Calculated properties

Within PET-OMat-S (machine-learned potential), GaNaTe2 (P-3m1) is found to have a unit cell volume (Z = 1) of 113.9 Å³.
Within GGA-PBEsol, Y2MoO2 (I4/mmm) is found to have a conventional cell volume of 182.3 Å³ and a number of formula units Z of 2.
Within r²SCAN, MgSSe2Zn2 (I-4m2) is found to have a volume of the conventional unit cell of 272.3 Å³ and a number of atoms in the cell of 12.
Within GGA-PBEsol, rock-salt AlP (Fm-3m) is found to have a unit-cell volume (8 atoms) of 127.5 Å³.
ScNiGa5 (P4/mmm) was studied in r²SCAN, where its unit-cell volume equals 111.7 Å³ and its number of formula units Z equals 1.
Within HSE, Ga2InNSb2 (Cm) is found to have a volume of the unit cell (Z = 2) of 279.4 Å³.
Within r²SCAN, CeGeNi (P63/mmc) is found to have a cell volume V of 114.7 Å³ and a number of atoms in the cell of 6.
Within PET-MAD-S 1.6 (machine-learned potential), AlZnZr (I4mm) is found to have a cell volume of 104.3 Å³, a number of atoms in the cell of 6 and a volume per atom of 17.38 Å³.
Within r2SCAN+rVV10, In2IrPd (Fm-3m) is found to have a unit cell volume of 270.6 Å³, a number of formula units Z of 4 and a volume per atom of 16.91 Å³.
Ga3InN4 (Cm) was studied in GFN1-xTB (tight binding), where its cell volume equals 445.2 Å³ and its number of atoms in the cell equals 32.
Within r²SCAN, Ba4Ru3O10 (Cmce) is found to have a unit cell volume (Z = 4) of 1005 Å³.
NaSnSb (P63mc) was studied in GGA-PBE, where its volume of the conventional unit cell equals 196.0 Å³ and its number of atoms in the cell equals 6.
AlAs2In3P2 (C2) was studied in HSE, where its unit-cell volume equals 408.6 Å³ and its number of formula units Z equals 2.
CoMg2O4 (Imma) was studied in r2SCAN+U, where its volume of the unit cell equals 281.4 Å³ and its number of formula units Z equals 4.
anti-Ruddlesden-Popper Ba4OSb2 was studied in MACE-MPA-0+D3(BJ) (machine-learned potential), where its unit cell volume equals 501.1 Å³ and its number of formula units Z equals 2.
Hg4MgS5 (R3m) was studied in r²SCAN, where its unit cell volume (hexagonal axes) equals 760.3 Å³ and its number of formula units Z equals 3.
Within r2SCAN+U, Rb2Fe2O5 (P4/nmm) is found to have a volume of the unit cell (Z = 2) of 291.1 Å³ and a volume per atom of 16.17 Å³.
C15 GdIr2 was studied in r2SCAN0, where its unit cell volume equals 427.0 Å³ and its number of atoms in the cell equals 24.
B1 LaP was studied in HSEsol, where its unit cell volume (8 atoms) equals 217.1 Å³.
Within r²SCAN, Ir5SiTa2 (P-62m) is found to have a unit cell volume (Z = 6) of 717.1 Å³ and a volume per atom of 14.94 Å³.
Within MS2, CsO8Te3Y (R-3) is found to have a cell volume (hexagonal axes, 78 atoms) of 1346 Å³.
Within GGA-PBEsol, Al2As3In2P (C2/m) is found to have a unit-cell volume of 315.6 Å³, a number of atoms in the cell of 16 and a volume per atom of 19.72 Å³.
Within rVV10, MoReS3Te (P3m1) is found to have a cell volume V of 119.7 Å³ and a number of formula units Z of 1.
Al3GaNi4 (P4/mmm) was studied in GGA-PBEsol, where its unit-cell volume equals 94.13 Å³ and its number of atoms in the cell equals 8.